Within r2SCAN with HSE06 band edges, N$_{\mathrm{As}}$ in orthorhombic Cd$_{2}$SiAs$_{4}$ in Pnma (Wyckoff position 8d at (0.04, -0.01, 0.67), chemical potential limit that minimizes the defect formation energy) is found to have a defect formation energy with E$_{F}$ halfway between the VBM and CBM of 2.88 eV.
orthorhombic cobalt manganese oxide CoMnO$_{4}$ in Pmc2$_{1}$ was studied in r2SCAN+U+rVV10 and HSE06, where its static dielectric constant equals 13.1.
tetragonal calcium magnesium germanide CaMg$_{4}$Ge$_{2}$ in P4$_{2}$/mnm was studied in r2SCAN, where its ε$_{2}$ at 3 eV excluding the intraband (Drude) term equals 16 and its ε$_{2}$ at 5 eV excluding the intraband (Drude) term equals 5.0.
Within HSE06, rhombohedral lithium silver tin bromide LiAgSn$_{2}$Br$_{6}$ in R3 is found to have a calculated band-gap energy of 3.39 eV.
Within r2SCAN+rVV10, orthorhombic magnesium tin nitride MgSnN$_{2}$ in Pna2$_{1}$ (remark: no self-trapped carrier was found) is found to have a stabilisation energy of the self-trapped hole relative to the delocalised hole of 0.00 eV.
Within r2SCAN+rVV10, vacancy-ordered double perovskite SnCs$_{2}$Cl$_{6}$ (111) (CsCl$_{3}$-terminated, with Sn beneath) is found to have a surface energy γ of 0.16 J/m2.
triclinic AgY$_{6}$Si$_{2}$S$_{14}$ in P1 was studied in r2SCAN, where its V$_{zz}$ at the Ag nucleus equals -5.90 ×10²¹ V/m² and its electric field gradient asymmetry η at the silver nucleus equals 0.29.
Within r2SCAN shifted to the HSE06 gap, CsRb2IrH6 in Fm-3m is found to have a refractive index in the long-wavelength limit of 1.85, an ion-clamped dielectric constant of 3.42, a refractive index n (λ = 589 nm) of 1.90, an Abbe number of 25, an energy at which direct absorption first reaches 1 per micrometre of 4.83 eV and a calculated absorption onset energy minus bandgap of 0.22 eV.
Within r2SCAN, trigonal intermetallic Nb$_{4}$V$_{2}$Mo$_{3}$ in P$\bar{3}$m1 is found to have a local magnetic moment on V of 0.93 μ_B.
Within r2SCAN+U, monoclinic chromium protactinium tantalum oxide CrPaTaO$_{6}$ in C2/c is found to have a hull distance of 174 meV per atom, a ρ$_{calc}$ of 7.62 g/cm³ and a ΔE$_{f}$ with SOC of -3.074 eV per atom.
rhombohedral lead niobium oxide Pb$_{3}$Nb$_{4}$O$_{13}$ in R3m was studied in r2SCAN, where its hull distance equals 9 meV per atom, its cohesive energy of the solid equals 6.03 eV per atom, its ρ$_{calc}$ equals 6.66 g/cm³ and its ΔE$_{f}$ with SOC equals -2.435 eV per atom.
Within TPSS, cubic intermetallic Ta$_{3}$Sn in Pm$\bar{3}$n is found to have a calculated band-gap energy of 0.00 eV. Experimentally, it has a band gap of 0 eV (A15, a metal, no gap).
Within r2SCAN+U+rVV10 shifted to the HSE06 gap, triclinic rubidium sodium manganese bromide RbNa$_{2}$MnBr$_{6}$ in P1 is found to have a refractive index in the long-wavelength limit of 2.02, an ion-clamped dielectric constant of 4.09, a refractive index n (λ = 589 nm) of 1.25, an optical birefringence (λ → ∞) of 0.348, an optical birefringence at 589 nm of 0.528 and an energy at which direct absorption first reaches 1 per micrometre of 1.16 eV.
Within r2SCAN, orthorhombic intermetallic YbOs$_{2}$Al$_{10}$ in Cmcm is found to have a reflectance (λ = 450 nm) of 58 %, a reflectance (λ = 550 nm) of 55 %, a reflectance (λ = 633 nm) of 52 % and a reflectance (λ = 650 nm) of 52 %.
Within r2SCAN, tetragonal barium magnesium gold germanide Ba$_{2}$MgAu$_{3}$Ge$_{4}$ in P$\bar{4}$m2 is found to have a C$_{11}$ of 108 GPa, a C$_{12}$ of 41.7 GPa, a C$_{13}$ of 53.5 GPa, a C$_{33}$ of 105 GPa, a C$_{44}$ of 42.9 GPa and a C$_{66}$ of 29.1 GPa.
Sr$_{\mathrm{Ag}}$ in 3R-AlAgO$_{2}$ was studied in HSE06 (remark: further charges may be stable), where its E(+/0) - E$_{VBM}$ equals 2.73 eV and its donor ionization energy (+/0) equals 0.07 eV.